YPaSe4 in C2/m by r²SCAN+rVV10 -> hole density of states mass 0.79 m_e, effective density of valence states at 300 K 1.8e+19 per cm³, distance to the next valence band 0.69 eV
(NH4)2TiP4O13 in P-1, #2 by r²SCAN+rVV10 -> hole density of states mass 13 m_e, effective density of valence states at 300 K 1.1e+21 per cm³, distance to the next valence band 0.00 eV
SbS2 in C2/m, #12 by r²SCAN+rVV10 -> hole density of states mass 0.91 m_e, effective density of valence states at 300 K 2.2e+19 per cm³, distance to the next valence band 0.07 eV
NiZrSnS3 in P21/m, #11 by r²SCAN+rVV10 -> hole density of states mass 3.0 m_e, effective density of valence states at 300 K 1.3e+20 per cm³, distance to the next valence band 0.18 eV